Simulation summary

- C<sub>10</sub>H<sub>10</sub>Cd<sub>2</sub>N<sub>4</sub>O<sub>10</sub> (P2<sub>1</sub>/c): r2SCAN+rVV10 gap slope with pressure -43.3 meV/GPa, calculated gap slope with log volume 1.10 eV, calculated least direct gap slope with log volume -0.04 eV, hydrostatic bulk modulus 25.5 GPa